At the DFT-r2SCAN level, the (011) NiPtSi2 surface in P21/m, No. 11 (slab: large) shows a F adsorption energy (r2SCAN) of -2.061 eV.